{"formula": "trigonal La2YTi3O9 (lanthanum yttrium titanium oxide)", "sg": "P-3m1", "xc": "DFT (PBE)", "unit cell volume (Z = 1) [Å³]": 182.5}
{"formula": "CdSiP2", "sg": "I-42d", "xc": "DFT-LDA", "unit cell volume (Z = 4) [Å³]": 328.3}
{"formula": "high tridymite (silicon(IV) oxide)", "xc": "PET-MAD-S 1.6 (machine-learned potential)", "unit cell volume (12 atoms) [Å³]": 202.7}
{"formula": "tetragonal BaMgS2 (barium magnesium sulfide)", "sg": "I-42d", "xc": "r2SCANh", "unit cell volume [Å³]": 431.2, "number of atoms in the cell": 16}
{"formula": "Ca3Sc2Sn3", "sg": "P63/mcm", "xc": "DFT (r2SCAN)", "unit cell volume [Å³]": 448.8, "number of atoms in the cell": 16}
{"formula": "tetragonal LiRhCo2C (lithium rhodium cobalt carbide)", "sg": "P4/mmm", "xc": "rSCAN", "remark": "doubtful", "unit cell volume [Å³]": 56.80, "number of atoms in the cell": 5}
{"formula": "cubic AcTiO3 (actinium titanium oxide)", "sg": "Pm-3m", "xc": "DFT (r2SCAN)", "unit cell volume (5 atoms) [Å³]": 63.80, "volume per atom [Å³]": 12.76}
{"formula": "tetragonal Ti8C3N4", "sg": "I4/mmm", "xc": "DFT (r2SCAN)", "unit cell volume (Z = 2) [Å³]": 310.5}
{"formula": "trigonal IrCoPbO6 (iridium cobalt lead oxide)", "sg": "P-31c", "xc": "MACE-MPA-0 (machine-learned potential)", "unit cell volume (18 atoms) [Å³]": 230.5}
{"formula": "tetragonal intermetallic Nb2Ir2BeGa2", "sg": "I-42d", "xc": "DFT (PBE)", "unit cell volume (28 atoms) [Å³]": 445.2}
{"formula": "HgMnF6", "sg": "R-3", "xc": "DFT (PBE)", "unit cell volume (hexagonal axes) [Å³]": 351.8, "number of formula units Z": 3}
{"formula": "orthorhombic Hf4CoC2 (hafnium cobalt carbide)", "sg": "Cmcm", "xc": "DFT (r2SCAN)", "unit cell volume [Å³]": 420.6, "number of formula units Z": 4, "volume per atom [Å³]": 15.02}
{"formula": "rhombohedral TaMn4Co10Ge5 (tantalum manganese cobalt germanide)", "sg": "R-3m", "xc": "DFT (r2SCAN)", "unit cell volume (hexagonal axes) [Å³]": 711.0, "number of formula units Z": 3}
{"formula": "Ho4TiO4Se4", "sg": "C2/m", "xc": "DFT (r2SCAN)", "unit cell volume (Z = 2) [Å³]": 486.7}
{"formula": "GeSeTe", "sg": "P3m1", "xc": "DFT-LDA", "unit cell volume [Å³]": 69.43, "number of formula units Z": 1, "volume per atom [Å³]": 23.14}
{"formula": "PbMgS2", "sg": "I-42d", "xc": "DFT (PBEsol)", "unit cell volume (16 atoms) [Å³]": 446.6}
{"formula": "SrAl2", "sg": "I41/amd", "xc": "vdW-DF-C09", "unit cell volume [Å³]": 323.3, "number of formula units Z": 4, "volume per atom [Å³]": 26.94}
{"formula": "hexagonal In2GaAlO6 (indium gallium aluminum oxide)", "sg": "P-6m2", "xc": "DFT (PBEsol)", "unit cell volume (10 atoms) [Å³]": 112.6}
{"formula": "tetragonal Zr5Se4 (zirconium selenide)", "sg": "I4/m", "xc": "PET-MAD-S 1.6 (machine-learned potential)", "unit cell volume (18 atoms) [Å³]": 403.2, "volume per atom [Å³]": 22.40}
{"formula": "A15 Nb3Au", "xc": "PET-OMat-S (machine-learned potential)", "unit cell volume [Å³]": 144.1, "number of atoms in the cell": 8}
{"formula": "orthorhombic caesium nitrite", "sg": "Imm2", "xc": "revPBE0", "unit cell volume (Z = 2) [Å³]": 219.9}
{"formula": "monoclinic Ba2HgO2Br2", "sg": "C2/m", "xc": "DFT (PBEsol)", "unit cell volume [Å³]": 358.0, "number of atoms in the cell": 14}
{"formula": "trigonal Mg2Be4Se3Te3", "sg": "P3m1", "xc": "SG4", "unit cell volume (12 atoms) [Å³]": 268.7}
{"formula": "FeVP2O8F2", "sg": "P-1", "xc": "PET-OMat-S (machine-learned potential)", "unit cell volume (14 atoms) [Å³]": 173.5}
{"formula": "FeB-type titanium monosilicide", "sg": "Pnma", "xc": "hybrid DFT (HSE06)", "unit cell volume [Å³]": 116.5, "number of formula units Z": 4}
{"formula": "tetragonal intermetallic Sr2Pd3InGa4", "sg": "P-4m2", "xc": "DFT (r2SCAN)", "unit cell volume [Å³]": 208.6, "number of formula units Z": 1}
{"formula": "hexagonal Ti3Al3C5 (titanium aluminum carbide)", "sg": "P63/mmc", "xc": "SevenNet-0 (machine-learned potential)", "unit cell volume (22 atoms) [Å³]": 238.3}
{"formula": "rhombohedral CdB2GeO6", "sg": "R-3", "xc": "PET-OMat-S (machine-learned potential)", "unit cell volume (hexagonal axes) [Å³]": 303.6, "number of formula units Z": 3}
{"formula": "InLiMoO4", "sg": "Cm", "xc": "MACE-MPA-0 (machine-learned potential)", "unit cell volume (28 atoms) [Å³]": 547.9}
{"formula": "cubic intermetallic IrCu", "sg": "Pm-3m", "xc": "optB86b-vdW", "unit cell volume (2 atoms) [Å³]": 26.03}
{"formula": "monoclinic Pb5SeTe4", "sg": "C2/m", "xc": "DFT (PBEsol)", "unit cell volume [Å³]": 647.0, "number of formula units Z": 2, "volume per atom [Å³]": 32.35}
{"formula": "trigonal Nb10Ge7 (niobium germanide)", "sg": "P-31m", "xc": "DFT (r2SCAN)", "unit cell volume [Å³]": 284.4, "number of formula units Z": 1}